Cs2ThF6 in I4/mmm
functional: DFT-HSE06
computed direct band gap: 7.50 eV
density: 3.35 g/cm³

Ge3Ir2Te3 in R-3
functional: DFT-HSE06
computed direct band gap: 0.89 eV

terbium chromate(V) (TbCrO4) in P21/c, No. 14
functional: r²SCAN+U
remark: 4f levels left out
computed direct band gap: 0.58 eV

monoclinic indium digermanate
functional: DFT-HSE06
computed direct band gap: 3.89 eV
density: 5.67 g/cm³
signed distance to the hull of all other phases (positive above): -27 meV/atom
experiment: band gap 4.43 eV